{"compound": "orthorhombic Sr2AuIn5", "space_group": "Cmcm", "method": "DFT (r2SCAN)", "average net Bader charge per Sr atom [e]": 1.39, "average net Bader charge per Au atom [e]": -1.27, "average net Bader charge per In atom [e]": -0.30}
{"compound": "Cd4SnS5", "space_group": "I4/mmm", "system": "at 1 GPa", "method": "DFT (PBEsol)", "min. optical phonon freq. at Γ (imag. as negative) [1/cm]": 40.61}
{"compound": "rhombohedral Hg2Zn3Se3Te2", "space_group": "R3m", "method": "Stillinger-Weber (force field)", "min. optical phonon freq. at Γ (imag. as negative) [1/cm]": 26.79}
{"compound": "monoclinic strontium sulfate (SrSO4)", "space_group": "P21/c", "system": "T = 600 K", "method": "DFT (r2SCAN)", "cutoff frequency for 50% of the phonon heat transport [1/cm]": 55}
{"compound": "HfMoFe4", "space_group": "F-43m", "method": "DFT (r2SCAN)", "site-resolved magnetic moment (Hf) [μB]": -0.27, "site-resolved magnetic moment (Mo) [μB]": 0.37, "site-resolved magnetic moment (Fe) [μB]": 2.58}
{"compound": "monoclinic AsPTe3", "space_group": "Cm", "method": "PET-MAD-S 1.6+D3(BJ) (machine-learned potential)", "K0 [GPa]": 22}
{"compound": "rhombohedral BaTiO3", "space_group": "R3m", "system": "(21-31) surface", "method": "DFT (r2SCAN)", "specific surface energy [J/m²]": 1.21}
{"compound": "triclinic PdRuMoO6", "space_group": "P1", "method": "DFT (r2SCAN)", "volumetric mass density [g/cm3]": 6.41, "energy relative to competing phases [meV atom⁻¹]": 53}
{"compound": "cubic VRuAs", "space_group": "F-43m", "system": "electron transport", "method": "r2SCAN + SOC", "remark": "The undoped crystal's own electrons and holes change the coefficient by 10 μV/K or more up to 10¹⁹ per cm³ at 600 K and up to 10²⁰ at 900 K, and the second set's often at heavier doping and lower temperature too. Those values hang on the gap, and on giving electrons and holes the same relaxation time. r2SCAN usually makes a gap too narrow. HSE06 gives these bands a gap of 1.08 eV", "maximum PF/τ at 300 K with a Seebeck coefficient of at least 100 μV/K in magnitude [×10¹⁰ W/(m K² s)]": 8.7}
{"compound": "Al5Si", "space_group": "P-62m", "system": "(10-10) surface, 12.7 Å film", "method": "DFT (PBEsol)", "E_vac − EF [eV]": 4.23}
{"compound": "monoclinic Ca2CrTaO6", "space_group": "C2/m", "method": "hybrid DFT (HSE06)", "largest sphere-integrated Cr moment magnitude [μB]": 2.42}
{"compound": "KYbSiS4", "space_group": "P21", "method": "BLYP", "enthalpy of formation [eV atom⁻¹]": -1.29}
{"compound": "monoclinic Co2Rh5Ir3", "space_group": "C2/m", "method": "DFT (r2SCAN)", "mean Bader atomic volume of cobalt [Å³]": 10.1, "mean Bader atomic volume of rhodium [Å³]": 13.8, "mean Bader atomic volume of iridium [Å³]": 15.0}
{"compound": "cubic AuAlCr4S8", "space_group": "F-43m", "method": "r2SCAN and HSE06", "band center of the strongest IR absorption [1/cm]": 402, "intensity of the strongest IR band [km/mol]": 2184, "combined IR intensity of all vibrational modes [km/mol]": 4244, "max. polar LO freq. [1/cm]": 428}
{"compound": "La–Bi–Hf–O glass (19.6 at.% La, 15.3 at.% Bi, 4.3 at.% Hf and 60.9 at.% O)", "method": "r2SCAN+rVV10", "remark": "a learned potential made the glass; this method failed its lab check; its conductivities tend to be low", "κAF at 100 K [W m-1 K-1]": 0.348, "κAF at 150 K [W m-1 K-1]": 0.455, "κAF at 200 K [W m-1 K-1]": 0.529, "κAF at 250 K [W m-1 K-1]": 0.577, "κAF at 400 K [W m-1 K-1]": 0.648, "κAF at 500 K [W m-1 K-1]": 0.668}
{"compound": "tetragonal Ca4Bi2O", "space_group": "I4/mmm", "system": "bismuth-on-oxygen antisite defect", "method": "hybrid DFT (HSE06)", "(0/-1) defect level above the top of the valence band [eV]": 1.02, "(0/-1) defect level below the bottom of the conduction band [eV]": 0.40}